1. KCuFe<sub>2</sub>Cl<sub>8</sub> (P-3): r2SCAN+U+rVV10 cell volume V (12 atoms) 290.6 Å³, volume per atom 24.22 Å³
2. Cu12GaGe3 (P4/mmm): r2SCAN meta-GGA cell volume 197.1 Å³, number of formula units Z 1
3. CsGeBr3 (I4/mcm): DFT (PBE) cell volume (20 atoms) 705.3 Å³, volume per atom 35.26 Å³
4. hafnium disulfide (HfS<sub>2</sub>) (Fd-3m): r2SCAN meta-GGA volume of the conventional unit cell 1111 Å³, number of formula units Z 16
5. Ga<sub>6</sub>PAs<sub>2</sub>Sb<sub>3</sub> (Pm): PET-MAD-S 1.6 (machine-learned potential) unit-cell volume (Z = 1) 302.7 Å³
6. ZrTiCo<sub>2</sub>Si<sub>2</sub> (Imma): HSE12s cell volume V 332.0 Å³, number of formula units Z 4
7. Sc<sub>2</sub>Zr<sub>2</sub>FeRuCo<sub>2</sub> (I4mm): optB88-vdW unit cell volume (Z = 2) 254.5 Å³
8. LiPrSn (P63mc): r2SCAN meta-GGA unit-cell volume 155.7 Å³, number of atoms in the cell 6, volume per atom 25.95 Å³
9. SrPt<sub>2</sub>Al<sub>5</sub> (Immm): r2SCAN meta-GGA unit-cell volume 304.2 Å³, number of formula units Z 2
10. Ti<sub>4</sub>C (R-3m): DFT (PBEsol) unit cell volume (hexagonal axes) 218.3 Å³, number of atoms in the cell 15
11. Mg2CdF6 (R-3): r2SCAN+rVV10 volume of the unit cell (hexagonal axes, 27 atoms) 334.8 Å³
12. Nb2C (P-3m1): MACE-MPA-0 (machine-learned potential) conventional cell volume 42.18 Å³, number of atoms in the cell 3